Calculated properties

crystal & space group & theory & compression modulus [GPa] \\
\hline
Ti3Mo2Pd & P4/mmm & GGA-PBEsol & 182 \\
fluorite-type AuIn$_{2}$ & - & r²SCAN & 68 \\